Simulation summary

* Au2PSbSi [Amm2]: PBEsol cell volume (Z = 4) 424.0 Å³, volume per atom 21.20 Å³
* rubidium tantalate [Pm-3m]: HSE06 cell volume (5 atoms) 65.26 Å³
* As2Sc3Zr [P-4m2]: r²SCAN cell volume (Z = 1) 120.2 Å³
* Nb3O13V3 [Cm]: r²SCAN cell volume 486.0 Å³, number of formula units Z 2, volume per atom 12.79 Å³
* Na2SrBr2Cl2 [C2/m]: r2SCAN+rVV10 cell volume (14 atoms) 401.7 Å³, volume per atom 28.69 Å³
* AlSiYZn2 [Imm2]: PET-OMat-S (machine-learned potential) cell volume 178.6 Å³, number of atoms in the cell 10, volume per atom 17.86 Å³
* Ba2IrO6Pt [Fm-3m]: CHGNet 0.3.0 (machine-learned potential) cell volume 586.0 Å³, number of atoms in the cell 40, volume per atom 14.65 Å³
* carborundum [P-6m2]: PBE cell volume (Z = 1) 18.36 Å³
* magnesium sulphide [R3m]: AM05 cell volume (hexagonal axes) 409.3 Å³, number of atoms in the cell 18
* Ge3C [P63mc]: HISS cell volume (8 atoms) 133.5 Å³
* Ca2LaGaCu2Se6 [Pm]: r²SCAN cell volume 286.3 Å³, number of atoms in the cell 12, volume per atom 23.85 Å³
* Bi2PtTl2 [P4bm]: r2SCAN+rVV10 cell volume 273.1 Å³, number of formula units Z 2, volume per atom 27.31 Å³
* Rb2SbBrCl4 [I4mm]: r2SCAN+rVV10 cell volume 515.4 Å³, number of formula units Z 2, volume per atom 32.21 Å³
* Ga4PSb3 [Amm2]: PBEsol cell volume 420.9 Å³, number of formula units Z 2, volume per atom 26.30 Å³
* KO6Os2 [Fd-3m]: optB86b-vdW cell volume 1040 Å³, number of atoms in the cell 72, volume per atom 14.45 Å³
* AsBrCl2Zn3 [Pm]: WC cell volume (Z = 1) 176.9 Å³
* Ca2FePdO6 [P21/c]: r²SCAN cell volume 219.8 Å³, number of atoms in the cell 20
* MnNO2Ta [Cc]: r2SCAN+rVV10 cell volume 228.2 Å³, number of formula units Z 4
* Ag3CY [Pm-3m]: LDA cell volume 81.89 Å³, number of formula units Z 1
* TiWCN [I41md]: HSE06 cell volume (Z = 4) 158.0 Å³
* O7Sn3Zn [P2/m]: HSE06 cell volume 554.8 Å³, number of formula units Z 4, volume per atom 12.61 Å³
* Cd2MgSe4Zn [P-42m]: r²SCAN cell volume 212.6 Å³, number of formula units Z 1
* Ge5PbSi4 [I-4m2]: PET-OMAD-S (machine-learned potential) cell volume 459.9 Å³, number of atoms in the cell 20, volume per atom 23.00 Å³
* CaCdO8W2 [I-4]: r²SCAN cell volume (Z = 2) 305.3 Å³
* Au2CuSr [R-3m]: r²SCAN cell volume (hexagonal axes, 12 atoms) 271.8 Å³
* HfZrNb2N4 [P3m1]: PBEsol cell volume 87.90 Å³, number of formula units Z 1, volume per atom 10.99 Å³
* 1T-nickel ditelluride [P-3m1]: optB88-vdW cell volume (Z = 1) 70.79 Å³
* CsI3Ni [P63/mmc]: r2SCAN+rVV10 cell volume (Z = 2) 365.8 Å³, volume per atom 36.58 Å³
* TiSnPtTe6 [Cm]: PBEsol (remark: doubtful: it relaxed to a cell whose proportions differ from the given one's by over 8%) cell volume (Z = 2) 493.4 Å³, volume per atom 27.41 Å³
* GaPt3 [I4/mcm]: PET-OMat-S (machine-learned potential) cell volume 245.7 Å³, number of atoms in the cell 16
* HfZrS4 [P-3m1]: r2SCAN+rVV10 cell volume 135.2 Å³, number of atoms in the cell 6, volume per atom 22.53 Å³
* HgSeTe2Zn2 [Imm2]: r²SCAN cell volume (Z = 2) 344.8 Å³, volume per atom 28.74 Å³